Simulation summary

## ThOBr (R-3m)
r2SCAN+rVV10 results
calculated difference between the minimum direct gap and the fundamental band gap of the freestanding monolayer: 0.06 eV
IP of the freestanding monolayer: 3.90 eV
vacuum-level shift from one side of a freestanding layer to the other: 0.00 eV
calculated band gap increase from bulk to freestanding monolayer: 0.09 eV
isolated-layer net areal moment density m/A: 0 μB per nm²

## RhTeCl (P-3m1)
r2SCAN+rVV10 results
calculated difference between the minimum direct gap and the fundamental band gap of the freestanding monolayer: 0.14 eV
IP of the freestanding monolayer: 6.36 eV
vacuum-level shift from one side of a freestanding layer to the other: 1.32 eV
calculated band gap increase from bulk to freestanding monolayer: 0.90 eV
isolated-layer net areal moment density m/A: 0 μB per nm²

## BeGeF4 (P21)
r2SCAN+rVV10 results
calculated difference between the minimum direct gap and the fundamental band gap of the freestanding monolayer: 0.31 eV
IP of the freestanding monolayer: 8.14 eV
vacuum-level shift from one side of a freestanding layer to the other: 0.00 eV
calculated band gap increase from bulk to freestanding monolayer: -0.31 eV
isolated-layer net areal moment density m/A: 0 μB per nm²

## Al(OH)2F (P-1)
rev-vdW-DF2 results
calculated difference between the minimum direct gap and the fundamental band gap of the freestanding monolayer: 0.09 eV
IP of the freestanding monolayer: 7.06 eV
vacuum-level shift from one side of a freestanding layer to the other: 0.00 eV
calculated band gap increase from bulk to freestanding monolayer: -0.12 eV
isolated-layer net areal moment density m/A: 0 μB per nm²